According to r2SCAN+rVV10, UY2Rb2Te6 in C2/m has an absolute local spin moment on U including SOC of 2.02 μB.
At the r2SCAN meta-GGA level, Co2Ta2Mg in P4/mbm shows an absolute local spin moment on Co including SOC of 0.88 μB.
According to r2SCAN meta-GGA, Co4ZrHf2Si4 in Immm has an absolute local spin moment on Co including SOC of 0.59 μB and a total spin moment (SOC included) of 1.97 μB per formula unit.
According to r2SCAN meta-GGA, GaIrCo2 in F-43m has an absolute local spin moment on Ir including SOC of 0.34 μB and a total spin moment (SOC included) of 3.86 μB per formula unit.